Calculated properties

At the r²SCAN level, D0a MoNi3 shows a mean linear thermal expansion at 300 K of 8.8 ppm/K, a mean linear thermal expansion from 300 to 1000 K of 9.4 ppm/K, a fully quasi harmonic thermal expansion at 300 K of 9.2 ppm/K, an electrons part of thermal expansion of 0.1 ppm/K, a mean Gruneisen parameter at 300 K of 1.95 and a thermal pressure at 300 K of 6.6 MPa/K.
According to r²SCAN, kyawthuite (BiSbO4) in C2/c has a mean linear thermal expansion at 300 K of 8.5 ppm/K, a mean linear thermal expansion from 300 to 1000 K of 9.9 ppm/K, a fully quasi harmonic thermal expansion at 300 K of 8.9 ppm/K, a mean Gruneisen parameter at 300 K of 0.85, a thermal pressure at 300 K of 2.1 MPa/K and a zero point swelling of 0.73 % of volume.
According to r²SCAN, yttrium nickel borocarbide (YNi2B2C) in I4/mmm, No. 139 has a mean linear thermal expansion at 300 K of 7.8 ppm/K, a mean linear thermal expansion from 300 to 1000 K of 9.2 ppm/K, a fully quasi harmonic thermal expansion at 300 K of 8.1 ppm/K, an electrons part of thermal expansion of 0.1 ppm/K, a mean Gruneisen parameter at 300 K of 1.49 and a thermal pressure at 300 K of 4.4 MPa/K.